Calculated properties

* Lu2Sn2O7 [Fd-3m], Al on Sn's site, in the growth that favours it most: r2SCAN with HSE06 band edges (remark: further charges may be stable) formation energy (charge +2, Fermi level at VBM) 0.46 eV, formation energy (charge +1, Fermi level at VBM) 1.13 eV, formation energy (charge 0, Fermi level at VBM) 1.67 eV, formation energy (charge -1, Fermi level at VBM) 2.63 eV
* BaNiF5 [P212121]: r2SCAN+U and HSE06 C44 31.0 GPa, C55 21.2 GPa, C66 37.6 GPa